Computed values

KV3O7 (Pmmn)
functional: DFT-r2SCAN
Wulff shape flatness: 3.3
degree of elongation of the equilibrium particle shape: 1.15
Wulff shape sphericity Ψ: 0.73